Calculated properties

## ordered Ge₀.₇Si₀.₃ (R3m, no. 160)
r2SCAN meta-GGA results
hole mass (harmonic mean over directions): 0.120 m_e

## intermetallic CoGaAl (P4₂/mmc, no. 131), +3% [001] uniaxial strain
TM results
density of states within about 0.2 eV of the Fermi level: 0.528 states/eV per atom
energy relative to the unstrained cell: 12.11 meV/atom
uniaxial stress, positive in tension: 8.206 GPa